{"compound": "NbPd", "space_group": "P4/nmm", "method": "PET-MAD-S 1.6 (machine-learned potential)", "unit cell volume (Z = 2) [Å³]": 66.31, "volume per atom [Å³]": 16.58}
{"compound": "ScSbTe", "space_group": "Cmcm", "method": "GGA-PBE", "unit cell volume (Z = 4) [Å³]": 365.5}
{"compound": "Ta2GaC MAX phase", "space_group": "P63/mmc", "method": "GGA-PBEsol", "unit cell volume [Å³]": 111.8, "number of formula units Z": 2, "volume per atom [Å³]": 13.98}
{"compound": "Ni2GeSi", "space_group": "Pmc2_1", "method": "GGA-PBEsol", "unit cell volume [Å³]": 99.67, "number of formula units Z": 2}
{"compound": "CsRb2LuI6", "space_group": "R3", "method": "SOGGA", "unit cell volume (hexagonal axes) [Å³]": 1526, "number of atoms in the cell": 30, "volume per atom [Å³]": 50.88}
{"compound": "Ca2SnSe4", "space_group": "Pbam", "method": "HSE", "unit cell volume [Å³]": 367.3, "number of atoms in the cell": 14}
{"compound": "ScAlO3", "space_group": "P2_1/c", "method": "r²SCAN", "unit cell volume (Z = 8) [Å³]": 464.0, "volume per atom [Å³]": 11.60}
{"compound": "La2RhPtH", "space_group": "Amm2", "method": "r²SCAN+rVV10", "unit cell volume (10 atoms) [Å³]": 197.3}